Calculated properties

cubic MgO(100) with a hexagonal Ti2GaN(0001) overlayer | r²SCAN+rVV10 | shortest distance across the interface 2.43 angstrom | interface dipole barrier 2.71 eV